DFT results

crystal	space group	theory	remark	calculated lowest direct bandgap [eV]
Sr3Nd2Al2O9	I4/mmm	hybrid DFT (HSE06)	4f levels left out	4.58